Computed values

compound & theory & remark & calculated slab gap [eV] \\
\hline
a-SiO$_{2}$/largely crystalline HfO$_{2}$ with a dipole layer of mixed oxide, 75% Dy plus 25% Ge & r2SCAN with HSE06's opening & a learned potential made the glass; 4f levels left out & 4.886 \\